Simulation summary

Au11LaSn (C2/m) by DFT (r2SCAN) => ⟨V_Bader⟩(La) 21.6 Å³, ⟨V_Bader⟩(Au) 19.9 Å³, ⟨V_Bader⟩(Sn) 16.6 Å³
Co5Fe (P4/mmm) by DFT (r2SCAN) => ⟨V_Bader⟩(Fe) 11.2 Å³, ⟨V_Bader⟩(Co) 11.0 Å³
Li3Ni3Sn2 (R3m) by DFT (r2SCAN) => ⟨V_Bader⟩(Li) 3.3 Å³, ⟨V_Bader⟩(Ni) 17.1 Å³, ⟨V_Bader⟩(Sn) 24.1 Å³
In3IrPtTi3 (P-6) by DFT (r2SCAN) => ⟨V_Bader⟩(Ti) 10.7 Å³, ⟨V_Bader⟩(Ir) 23.1 Å³, ⟨V_Bader⟩(Pt) 23.3 Å³, ⟨V_Bader⟩(In) 21.5 Å³
Br4Fr8I3 (C2/m) by r²SCAN+rVV10 => ⟨V_Bader⟩(Fr) 51.9 Å³, ⟨V_Bader⟩(I) 62.0 Å³, ⟨V_Bader⟩(Br) 51.5 Å³
Sc2TiP3 (C2/m) by DFT (r2SCAN) => ⟨V_Bader⟩(Sc) 10.3 Å³, ⟨V_Bader⟩(Ti) 9.9 Å³, ⟨V_Bader⟩(P) 24.8 Å³
CuRhZn3 (Cmcm) by DFT (r2SCAN) => ⟨V_Bader⟩(Rh) 16.9 Å³, ⟨V_Bader⟩(Cu) 12.0 Å³, ⟨V_Bader⟩(Zn) 12.4 Å³
ferric selenate (Fe2(SeO4)3) (R-3) by r²SCAN+U => ⟨V_Bader⟩(Fe) 7.5 Å³, ⟨V_Bader⟩(Se) 8.1 Å³, ⟨V_Bader⟩(O) 16.0 Å³
Ag5Au12Ba2 (R-3m) by DFT (r2SCAN) => ⟨V_Bader⟩(Ba) 24.5 Å³, ⟨V_Bader⟩(Ag) 17.1 Å³, ⟨V_Bader⟩(Au) 21.1 Å³
AlCu3 (Pmmm) by DFT (r2SCAN) => ⟨V_Bader⟩(Cu) 13.6 Å³, ⟨V_Bader⟩(Al) 7.6 Å³
NiSe2V (P21/m) by DFT (r2SCAN) => ⟨V_Bader⟩(Ni) 12.7 Å³, ⟨V_Bader⟩(V) 10.8 Å³, ⟨V_Bader⟩(Se) 25.0 Å³
Ca4GeRh (C2/c) by DFT (r2SCAN) => ⟨V_Bader⟩(Ca) 18.1 Å³, ⟨V_Bader⟩(Rh) 42.4 Å³, ⟨V_Bader⟩(Ge) 54.8 Å³
calcium squarate (CaC4O4) (I41/amd) by DFT (r2SCAN) => ⟨V_Bader⟩(Ca) 12.5 Å³, ⟨V_Bader⟩(C) 9.0 Å³, ⟨V_Bader⟩(O) 17.5 Å³
Ge4SnTe5 (Immm) by r²SCAN+rVV10 => ⟨V_Bader⟩(Sn) 23.9 Å³, ⟨V_Bader⟩(Ge) 20.5 Å³, ⟨V_Bader⟩(Te) 33.4 Å³
F6MgPdZn (P-31c) by DFT (r2SCAN) => ⟨V_Bader⟩(Mg) 4.4 Å³, ⟨V_Bader⟩(Zn) 8.5 Å³, ⟨V_Bader⟩(Pd) 15.0 Å³, ⟨V_Bader⟩(F) 13.3 Å³
ScGa6 (P4/nbm) by DFT (r2SCAN) => ⟨V_Bader⟩(Sc) 13.1 Å³, ⟨V_Bader⟩(Ga) 18.8 Å³
In9Mg11Pd4 (Cmmm) by DFT (r2SCAN) => ⟨V_Bader⟩(Mg) 6.9 Å³, ⟨V_Bader⟩(Pd) 29.1 Å³, ⟨V_Bader⟩(In) 33.1 Å³
RbPbLaCl6 (P-31c) by r²SCAN+rVV10 => ⟨V_Bader⟩(Rb) 29.1 Å³, ⟨V_Bader⟩(Pb) 24.4 Å³, ⟨V_Bader⟩(La) 21.0 Å³, ⟨V_Bader⟩(Cl) 37.7 Å³
Fe6LaSn6 (P6/mmm) by DFT (r2SCAN) => ⟨V_Bader⟩(La) 20.6 Å³, ⟨V_Bader⟩(Fe) 14.1 Å³, ⟨V_Bader⟩(Sn) 22.1 Å³
MnNpO4 (Cmmm) by r²SCAN+U => ⟨V_Bader⟩(Mn) 9.1 Å³, ⟨V_Bader⟩(Np) 14.6 Å³, ⟨V_Bader⟩(O) 13.0 Å³
CuPtRhTa (I-4m2) by DFT (r2SCAN) => ⟨V_Bader⟩(Ta) 12.3 Å³, ⟨V_Bader⟩(Rh) 15.9 Å³, ⟨V_Bader⟩(Pt) 18.4 Å³, ⟨V_Bader⟩(Cu) 11.2 Å³
AgGa3Zn4 (C2/m) by DFT (r2SCAN) => ⟨V_Bader⟩(Ag) 18.7 Å³, ⟨V_Bader⟩(Zn) 14.9 Å³, ⟨V_Bader⟩(Ga) 16.8 Å³
SrPb(OH)2Br2 (Cm) by DFT (r2SCAN) => ⟨V_Bader⟩(Sr) 18.2 Å³, ⟨V_Bader⟩(Pb) 24.2 Å³, ⟨V_Bader⟩(O) 16.3 Å³, ⟨V_Bader⟩(H) 3.0 Å³, ⟨V_Bader⟩(Br) 37.7 Å³
KCoRhF6 (P312) by r²SCAN+U => ⟨V_Bader⟩(K) 20.2 Å³, ⟨V_Bader⟩(Co) 9.4 Å³, ⟨V_Bader⟩(Rh) 12.1 Å³, ⟨V_Bader⟩(F) 15.1 Å³